Calculated properties

r2SCAN+rVV10 predicts that MnSbS2Br [C2/m] has a ΔE$_f$ of -0.8 eV/atom.
r2SCAN meta-GGA predicts that the (110) surface of Rb2VF2Cl4 [C2/m] (16.8 Å film) has a specific surface energy of 0.1 J/m2.
r2SCAN meta-GGA predicts that a (010)-oriented surface of monoclinic Y$_2$MgZn$_4$ [C2/m] (Y$_2$MgZn$_4$ termination above Y$_2$MgZn$_4$) has an E$_{vac}$ − E$_F$ of 3.9 eV.
r2SCAN meta-GGA gives orthorhombic Sr$_2$Bi$_2$O$_7$ [Imma] ((010) plane strained biaxially by -1%) a min. optical phonon freq. at Γ (imag. as negative) of 52.82 cm-1.
HSE06 + spin-orbit coupling gives n-type conduction in rhombohedral CdSnF$_6$ [R$\bar{3}$] a S (900 K, doping 1e+18 cm⁻³) of -554 uV/K, a S (900 K, doping 1e+19 cm⁻³) of -357 uV/K and a S (900 K, doping 1e+20 cm⁻³) of -171 uV/K.
TASK gives orthorhombic Rb$_2$K$_3$AgO$_2$Te [Pmm2] ((100) plane strained biaxially by +3%, remaining dimensions unchanged) a calculated band gap of 3.1 eV.
r2SCAN+U predicts that trigonal MgZnNiF$_6$ [P$\bar{3}$1c] (at a temperature of 600 K) has a κ$_{ph}$ of 3.4 W/mK, a κ$_L$ (isotopically pure) of 3.4 W/mK, a polycrystalline lattice thermal conductivity (100 nm grain size) of 2.8 W/mK, a phononic thermal diffusivity of 0.93 mm²/s, a volumetric heat capacity at constant volume of 3.62 MJ/(m³ K) and an anharmonic phonon linewidth as a percentage of phonon frequency (weighted by heat capacity) of 4.7.
r2SCAN+U+rVV10 predicts that Ti2I3Br [Pmn21] has an electric field gradient V$_{zz}$ at Br of -4.07 ×10²¹ V/m², an EFG asymmetry parameter η at the Br site of 0.68, a modulus of the bromine nuclear quadrupole coupling e²Qq/h of 30.4 MHz and a highest Br NQR frequency of 16.3 MHz.
r2SCAN+rVV10 and HSE06 predicts that orthorhombic C$_3$H$_{10}$Mn$_2$N$_2$Se$_2$ [Cmc2$_1$] has a centre of the most intense infrared absorption band of 3371 cm-1, an I$_{IR}$ of the strongest band of 738 km/mol, an IR intensity summed over all modes of 4452 km/mol and a highest infrared-active longitudinal optical mode frequency of 3378 cm-1.
r2SCAN meta-GGA gives La5B2N6 [C2/m] an electron-phonon coupling parameter λ$_{ep}$ of 0.24, a proportion of the total e-ph coupling strength λ carried by the three lowest-lying branches of 8 %, a T$_c$ of 0.00 K, a T$_c$^aniso of 0.00 K, an electronic specific heat coefficient γ including electron-phonon enhancement of 3.5 mJ/(K² mol of formula units) and a total density of states at E$_F$ (spin up + spin down) of 0.09 per eV per atom.
PBEsol+DMFT predicts that cubic BaFeO$_3$ (-1.2% [111] uniaxial strain) has a maximum long-time d-shell magnetic moment in the paramagnetic phase of 3.800 μB and a largest instantaneous d-shell magnetic moment of 3.957 μB.
r2SCAN+rVV10 with HSE06 band edges gives Pd(111) deposited on TeO$_2$(101) (remark: this method failed a lab check: a barrier's change between two metals on one substrate) an n-type barrier height of 1.91 eV and a p-type barrier height of 2.21 eV.
r2SCAN+rVV10 gives KNaAg2I4 [I222] a hole effective mass along b of 0.38 m₀, a hole effective mass along [100] of 0.56 m₀ and a hole effective mass along the c axis of 1.0 m₀.
r2SCAN+D3(BJ) gives Sr2ScSbO6 [I4/m] a min. optical phonon freq. at Γ (imag. as negative) of -44.44 cm-1, an average ε$_∞$ of 3.889, an isotropically averaged refractive index n(λ → ∞) of 1.972 and a Δn (n$_e$ − n$_o$) of 0.021.
r2SCAN+rVV10 gives Ir(100) on top of TiO$_2$(112) [I4$_1$/amd] (remark: this method failed a lab check: work of separation) a work of separation W$_{sep}$ of 1.65 J/m2.
r2SCAN+rVV10 gives Al$_5$C$_3$N(0001) on top of BaZnO$_2$(10$\bar{1}$0) a work of separation W$_{sep}$ of 1.85 J/m2, a minimum distance across the interface d$_{min}$ of 1.84 angstrom and an interfacial dipole shift of 0.14 eV.